First-principles data

When V4CrFe (C2/m) is calculated with r2SCAN, the average partial charge on vanadium by Bader partitioning is 0.37 e, the average partial charge on chromium by Bader partitioning is -0.44 e and the average partial charge on iron by Bader partitioning is -1.04 e.
When 121Sb Mössbauer spectroscopy of MnPd5Sb (P4/mmm) is calculated with r2SCAN, the antimony isomer shift referenced to InSb is 1.62 mm/s, the Sb quadrupole interaction eQV_zz is 1.86 mm/s, the electric field gradient (EFG) Vzz at antimony nuclei is -4.24 ×10²¹ V/m² and the asymmetry parameter of the electric field gradient at Sb is 0.00.